Y₅Cu₄Al (space group #123) by DFT-PBEsol → cell volume (10 atoms) 206.1 Å³
Al₄Ge₃ (space group #44) by DFT-r2SCAN → cell volume V 302.3 Å³, number of atoms in the cell 14
Tl₂Ti₂O₅ (space group #55) by DFT-r2SCAN → unit-cell volume 269.1 Å³, number of atoms in the cell 18, volume per atom 14.95 Å³
GeSiO₄ (space group #173) by MACE-MPA-0 (machine-learned potential) → conventional cell volume 206.1 Å³, number of formula units Z 2
CuCd3Zn2O6 (space group P3m1) by DFT-PBE → volume of the conventional unit cell (24 atoms) 348.4 Å³, volume per atom 14.52 Å³
Y₂AlGaO₆ (space group #146) by DFT-r2SCAN → unit cell volume (hexagonal axes) 316.7 Å³, number of atoms in the cell 30
Sr₃Fe₂O₅ (space group #71) by r2SCAN+U+rVV10 → volume of the conventional unit cell (Z = 2) 287.6 Å³
TaRu₅Al₄ (space group #123) by PET-MAD-S 1.6 (machine-learned potential) → cell volume V 138.5 Å³, number of formula units Z 1